First-principles data

Q: What does SevenNet-0 (machine-learned potential) give for A15 AuTa$_{3}$?
A: The volume of the unit cell is 144.6 Å³, the number of formula units Z is 2 and the volume per atom is 18.07 Å³.

Task: estimate the MACE-MPA-0 (machine-learned potential) result for Ba$_{2}$Zn$_{2}$SiPb in P-6m2.
Answer: volume of the unit cell 184.3 Å³ and number of formula units Z 1